SrIn₃Ga (I4mm) by r2SCAN -> (ρλ)_max (worst transport axis) 54.1 ×10⁻¹⁶ Ω m²
CaAgZn₂Ga₂ (P3̄m1) by r2SCAN -> (ρλ)_max (worst transport axis) 20.2 ×10⁻¹⁶ Ω m²
Ti₂Pd₃Ag (P4mm) by r2SCAN -> (ρλ)_max (worst transport axis) 30.2 ×10⁻¹⁶ Ω m²
La₃Ag₂Al₄ (C2/m) by r2SCAN -> (ρλ)_max (worst transport axis) 32.9 ×10⁻¹⁶ Ω m²
Mg5Zn6Al (Immm) by r2SCAN -> (ρλ)_max (worst transport axis) 9.74 ×10⁻¹⁶ Ω m²
TiCuAl (Cmcm) by r2SCAN -> (ρλ)_max (worst transport axis) 22.7 ×10⁻¹⁶ Ω m², current spin polarization 17 %
Sc2Ag2In (P4/mbm) by r2SCAN -> (ρλ)_max (worst transport axis) 29.3 ×10⁻¹⁶ Ω m²
Ti₃VGe₂C₂ (P3m1) by r2SCAN -> (ρλ)_max (worst transport axis) 21.5 ×10⁻¹⁶ Ω m², current spin polarization -9 %